First-principles data

nickel chromium vanadium oxide Ni$_2$CrVO$_6$ (space group R3)
functional: r²SCAN+U
mass density: 5.40 g cm⁻³
energy above the lowest-energy combination of other phases: 54 meV/atom

NbNiIn intermetallic (space group F$\bar{4}$3m)
functional: DFT-HSE06
clamped-ion dielectric permittivity ε(∞): 42.4
refractive index: 6.51
birefringence magnitude: 0.000
reflectance in the transparent region below the gap: 0.539
electronic polarizability: 11.8 Å³ per formula unit